{"compound": "Tl2O", "space_group": "R-3m, No. 166", "system": "neutral Tl-site vacancy (site 1 of 2), 24-atom simulation cell", "method": "HSE", "computed widest DOS gap near the Fermi level EF [eV]": 0.264, "computed HOMO-LUMO gap [eV]": 0.210, "net magnetic moment of the simulation cell (spin only) [μ_B]": 1, "largest local spin magnetic moment μ_spin [μ_B]": 0.197}